Simulation summary

formula & symmetry & case & method & density of states within about 0.2 eV of the Fermi level [states/eV per atom] \\
\hline
AgCuCd$_4$ & C2/m, #12 & in the unit cell of AgCuZn$_4$ & PBEsol & 0.188 \\